1. U₂PN₂ (#139): SevenNet-l3i5 (machine-learned potential) cell volume 163.6 Å³, number of formula units Z 2